DFT results

Q: What does SevenNet-0 (machine-learned potential) give for C54 TiSi2?
A: The unit-cell volume is 341.5 Å³ and the number of formula units Z is 8.

Task: estimate the r²SCAN result for MgZnCdHgSe4 (space group Pm).
Answer: unit cell volume (8 atoms) 213.6 Å³ and volume per atom 26.69 Å³